First-principles data

## Zr3SiO8 in #121, Ar interstitial defect
r²SCAN results
remark: with one O atom pushed out of its site, with the framework broken
interstitial argon binding energy: -6.48 eV